Computed values

* intermetallic VCr7 [I4/mmm]: HSE06 (remark: doubtful: the reference from which the result counts may be unsound) formation energy 0.86 eV per atom
* NaTlGaI3 (sodium thallium gallium iodide) [P21/m]: r2SCAN+rVV10 formation energy -0.81 eV per atom
* m = 7 monophosphate tungsten bronze W7O17(PO4)2: r2SCAN+U formation energy -2.26 eV per atom
* CaMgZnWO6 [R3]: WC formation energy -2.37 eV per atom
* GaBr2I [P63/mmc]: WC (remark: doubtful: it includes the strain energy of another functional's geometry) formation energy -0.41 eV per atom
* intermetallic Zr2Rh2In3 [C2/m]: r2SCAN formation energy -0.58 eV per atom
* Mo2H (molybdenum hydride) [C2/m]: r2SCAN+SOC (remark: doubtful: it includes the strain energy of another functional's geometry) formation energy 0.13 eV per atom
* intermetallic Zr2Sn [I4/mmm]: LDA formation energy -0.56 eV per atom
* NaTlCoCl4 (sodium thallium cobalt chloride) [P21/m]: r2SCAN+U+rVV10 formation energy -1.35 eV per atom
* OsO4 [C2/c]: HSE06+D3 formation energy -0.74 eV per atom; vs measured: formation enthalpy = -394.1 kJ/mol
* K2NiPt3O6 (potassium nickel platinum oxide) [R-3m]: r2SCAN+U formation energy -1.08 eV per atom
* Mg3Zr4N7 (magnesium zirconium nitride) [R3]: r2SCAN formation energy -1.66 eV per atom
* intermetallic Sc3Ga4 [Immm]: r2SCAN formation energy -0.64 eV per atom
* fluorite-type ErH2: r2SCAN formation energy -0.81 eV per atom; vs measured: formation enthalpy = -53.5 kcal/mol (from dissociation pressures)
* intermetallic Ce2Cu2Cd [C2/m]: r2SCAN formation energy -0.20 eV per atom
* GaTeBr [Cmc21]: r2SCAN+rVV10 formation energy -0.67 eV per atom